Crystal & Space group & Theory & Result \\
\hline
FeB-type HfSi & Pnma & PBEsol & unit cell volume (Z = 4) 134.2 Å³ \\
CuO$_{6}$Sr$_{2}$W & I4/m & PET-OMat-S (machine-learned potential) & unit cell volume (20 atoms) 258.6 Å³ \\
Mo15Sn2Se19 & R-3c & HSE06 & unit cell volume (hexagonal axes) 4785 Å³; number of atoms in the cell 216; volume per atom 22.15 Å³ \\
AuIn$_{3}$Sr & I4mm & r2SCAN & unit cell volume 263.9 Å³; number of formula units Z 2; volume per atom 26.39 Å³ \\
Hg$_{2}$O & Pn$\bar{3}$m & PET-OMat-S (machine-learned potential) & unit cell volume 147.8 Å³; number of formula units Z 2 \\
SSc$_{8}$ & P$\bar{6}$2m & r2SCAN & unit cell volume 205.2 Å³; number of atoms in the cell 9 \\
MoRu$_{2}$Sc & Fm$\bar{3}$m & r2SCAN+rVV10 & unit cell volume 243.0 Å³; number of formula units Z 4 \\
B2 MgAg & Pm-3m & LDA & unit cell volume 33.95 Å³; number of atoms in the cell 2 \\
CuNiP & F$\bar{4}$3m & WC & unit cell volume (12 atoms) 148.8 Å³ \\
N$_{8}$ScZr$_{6}$ & Fm$\bar{3}$m & r2SCAN & unit cell volume 748.2 Å³; number of atoms in the cell 60 \\
Ge8Te7S & R3m & r2SCAN+rVV10 & unit cell volume (hexagonal axes) 1274 Å³; number of atoms in the cell 48 \\
Cu$_{3}$Hf$_{2}$Pt$_{3}$ & Pmmm & MACE-MPA-0 (machine-learned potential) & unit cell volume (8 atoms) 122.7 Å³ \\